Crystal	Symmetry	Method	Result
HfS₂Se₂Sn	P3m1	LDA	volume of the unit cell (6 atoms) 136.5 Å³
AgCs	R3̄m	r2SCAN+rVV10	cell volume V (hexagonal axes, 12 atoms) 602.3 Å³; volume per atom 50.19 Å³
Ca₄CdHgLi₂	R3̄m	PBEsol	cell volume (hexagonal axes) 654.3 Å³; number of formula units Z 3
AsIn₄P₃	P3m1	MS0	volume of the conventional unit cell 212.6 Å³; number of formula units Z 1; volume per atom 26.58 Å³